Calculated properties

We ran r²SCAN on Zr4BiAs3Se4 (#8) and found that its electronic density of states near the Fermi level (within about 0.4 eV) is 0.203 states/eV per atom, its highest Γ-point phonon frequency of the simulation cell is 250.9 1/cm and its mixing enthalpy with respect to Immm ZrAsSe and Immm ZrBiSe is 8.317 meV/atom. We ran HSE06 on a neutral Ni vacancy defect (site 1 of 4) in La3ScNi8 (#8) (36 atoms/cell) and found that its electronic density of states near the Fermi level (within about 0.4 eV) is 0.446 states/eV per atom.